Simulation summary

| Formula | Space group | Theory | OH* binding free energy ΔG_OH [eV] | ΔG(OH* → O*) [eV] | Absolute deviation of ΔG_O − ΔG_OH from 1.6 eV [eV] |
|---|---|---|---|---|---|
| Ba$_3$V$_4$O$_{13}$ (barium vanadium oxide) | C2/c, No. 15 | r2SCAN meta-GGA | -0.54 | 2.50 | 0.90 |